DFT results

r2SCAN+rVV10 predicts that Tl₂CsSbO₄ [Pmn2₁, No. 31] has an occupation n_5s per Sb atom of 0.7, a band center ε_5s − E_VBM of occupied Sb states of -7.91 eV, an occupation n_5p per Sb atom of 1.2, a band center ε_5p − E_VBM of occupied Sb states of -4.47 eV, an occupation n_2p per O atom of 5.0 and a band center ε_2p − E_VBM of occupied O states of -2.91 eV.

HSE06 gives wurtzite BeO [P6₃mc, No. 186] a lattice contribution to the thermal conductivity at 300 K, maximum over all directions (Boltzmann transport, HSE06) of 390.34 W m-1 K-1 and an increase in lattice thermal conductivity on isotopic purification at 300 K (HSE06) of 1.86 %.

r²SCAN predicts that FeCoN₂ [R3m, No. 160] has a bulk modulus of 135 GPa.

HSE06 predicts that TiCrO₄ [P2/c, No. 13] has a computed direct band gap of 1.76 eV.

GGA-PBEsol gives Co₂TaMg [Fm3̄m, No. 225] a lowest optical phonon frequency at Γ (imaginary shown as negative) of 187.6 cm-1, a R(589 nm) of 58.29 %, an index of refraction n for 589 nm light of 4.291, an imaginary part of the refractive index at 589 nm of 3.627, an index of refraction n for 193 nm light of 1.036 and an imaginary part of the refractive index at 193 nm of 1.750.

r²SCAN predicts that ZnAg₂ [C2/m, No. 12] has a distance between nearest zinc atoms of 2.63 Å and a nearest-neighbour bond length d(Ag–Zn) of 2.71 Å.

r2SCAN + spin-orbit coupling predicts that conduction electrons in Sn₂Ca₆NF [Fm3̄m, No. 225] (remark: The undoped crystal's own electrons and holes change the coefficient by 10 μV/K or more up to 10¹⁸ per cm³ at 600 K and up to 10¹⁹ at 900 K, and the second set's often at heavier doping and lower temperature too. Those values hang on the gap, and on giving electrons and holes the same relaxation time. r2SCAN usually makes a gap too narrow. HSE06 gives these bands a gap of 0.51 eV) has a thermopower S with 1e+18 carriers/cm³ at 900 K of -23 μV/K, a thermopower S with 1e+19 carriers/cm³ at 900 K of -180 μV/K and a thermopower S with 1e+20 carriers/cm³ at 900 K of -151 μV/K.

r2SCAN+rVV10 gives NaH₃S [Pmc2₁, No. 26] a distance between nearest hydrogen atoms of 0.75 Å, a nearest-neighbour bond length d(H–S) of 1.35 Å and a nearest-neighbour bond length d(Na–S) of 2.84 Å.

r²SCAN gives a statistically disordered mixed crystal of LaY₀.₅In₀.₅O₃ [Pnma, No. 62] an average nearest-neighbor distance d(Y–O) of 2.25 Å and an average nearest-neighbor distance d(In–O) of 2.19 Å.

r2SCAN + spin-orbit coupling predicts that ScGeSe3 [Cmc21] (remark: The undoped crystal's own electrons and holes change the coefficient by 10 μV/K or more up to 10²¹ per cm³ at 300 K, up to 10²¹ at 600 K and up to 10²¹ at 900 K, and the second set's often at heavier doping and lower temperature too. Those values, of which some even have their sign reversed, hang on the overlap, and on giving electrons and holes the same relaxation time. r2SCAN can close a real gap. HSE06 gives these bands no gap) has an intrinsic σ/τ at 300 K of 110 ×10¹⁸ per Ω m s, an intrinsic σ/τ at 600 K of 110 ×10¹⁸ per Ω m s and an intrinsic σ/τ at 900 K of 110 ×10¹⁸ per Ω m s.

r2SCAN with HSE06 band edges predicts that an O-on-I antisite in Ra₂B₅O₉I [Pnn2, No. 34] (site 2a at 0 0 0.64, in the growth that favours it most) has a formation energy in the 0 charge state with the Fermi level at the valence band maximum of 2.03 eV and a formation energy in the -1 charge state with the Fermi level at the valence band maximum of 3.43 eV.

r²SCAN gives the (010) surface of LiGaSe2 [Pna21] a surface energy γ of 0.41 J m-2.

r²SCAN predicts that the (0001) surface of ScRh3Si7 [R-3c] (ending in half a plane of Sc over 3 Si) has an average surface stress (fxx + fyy)/2 (positive in tension) of 2.1 N/m.

r²SCAN predicts that ordered Hf₀.₂₅Ti₀.₇₅Sb₀.₅As₀.₅ [P3m1, No. 156] has a perceptual lightness L* of 75, an a* of 1, a b* (CIELAB color) of 0.00 and a chroma C* of 1.

r2SCAN+rVV10 gives P6/mmm LaCu2(10-11) on Cmcm SnSe(010) (remark: this method failed a lab check: work of separation) a separation work of 1.22 J m-2.

r²SCAN gives Sn₂PdSc [P4/mmm, No. 123] a nearest-neighbour bond length d(Pd–Sn) of 3.02 Å and a nearest-neighbour bond length d(Sc–Sn) of 3.02 Å.

SCAN predicts that Au₂PbBaAs₂ [P3̄m1, No. 164] (remark: doubtful: it includes the strain energy of another functional's geometry) has a formation energy of -0.61 eV/atom.

r²SCAN predicts that Rh₅NiMg₂B₂ [P4/mbm, No. 127] has a Ni-3d N(EF) per eV per Ni atom of 0.88, a Rh-4d N(EF) per eV per Rh atom of 0.42 and a B-2p N(EF) per eV per B atom of 0.12.

PBEsol+DMFT predicts that Ni₃PtCo₂ [R3̄m, No. 166] has a maximum dynamically screened moment of a d shell in the paramagnetic state of 1.377 μB, a maximum equal-time d-shell moment of 1.807 μB and a mass enhancement m*/m of 2.621.

r2SCAN+U predicts that CaCo12O19 [P63/mmc] has a formation energy of -1.32 eV/atom.

GGA-PBEsol predicts that Fe₂ScGe [P6₃/mmc, No. 194] has a cell volume per atom of 14.9 Å3/atom.

the study of a defect (r2SCAN, along one configuration coordinate) predicts that Mo on Nb's site in Li4TaNb3O12 [R3] has a full width at half-maximum (FWHM) of the defect-related PL band at 300 K of 0.72 eV and a HR factor of the defect of 13.1.

PET-OMat-S (machine-learned potential) predicts that WMoSi3C5 [R3m] has a lowest optical phonon frequency at Γ (imaginary shown as negative) of 57.71 cm-1.

r2SCAN+rVV10 gives Pnnm CuSe2(101) on Fm-3m NaCl(100) (remark: this method failed a lab check: work of separation) a separation work of 0.220 J m-2.

HSE06 predicts that AlSiS₃ [P3̄1m, No. 162] has a computed band gap of 3.11 eV.

HSE06 gives Bi₂Ca₂Ba [P3̄m1, No. 164] a computed band gap of 1.63 eV.

r²SCAN gives Hg₃AsS₄Cl [P6₃mc, No. 186] a maximum thickness-shear-mode (TSM) coupling coefficient k² of 1.3 %, a maximum e31,f of 0.07 C m⁻² and a maximum energy harvesting figure of merit of 0.06 GPa.

Experiment gives unstrained PtCo (phase not stated) a band gap of 0 eV (metallic, no gap). PBEsol+DMFT predicts that fct PtCo (+1.12% shear strain between [100] and [001]) has a computed band gap of 0.00 eV.

r²SCAN predicts that La₂CF [R3m, No. 160] has an interband part of Im ε(ω) at a photon energy of 0.5 eV of 0.00, an interband part of Im ε(ω) at a photon energy of 0.75 eV of 0.56, an interband part of Im ε(ω) at a photon energy of 1 eV of 4.4, an interband part of Im ε(ω) at a photon energy of 1.25 eV of 5.3, an interband part of Im ε(ω) at a photon energy of 1.5 eV of 6.1 and an interband part of Im ε(ω) at a photon energy of 2 eV of 7.0.

r2SCAN+U gives V₃MnO₉ [C2/c, No. 15] a C11 of 60.9 GPa, a C12 of 34.8 GPa, a C13 of 14.9 GPa, a C22 of 104 GPa, a C23 of 32.0 GPa and a C33 of 65.4 GPa.

r2SCAN+rVV10 predicts that AlSiSe₃ [P3̄1m, No. 162] has a total magnetic moment per atom of 0.00 Bohr magnetons per atom.

r2SCAN+U+rVV10 shifted to the HSE06 gap gives Ga₂MnI₂Cl₆ [C2/m, No. 12] a n(0) of 1.85, an electronic dielectric constant of 3.41, an index of refraction n for 589 nm light of 1.89, a long-wavelength Δn of 0.170, a birefringence Δn at 589 nm of 0.196 and an Abbe number of 27.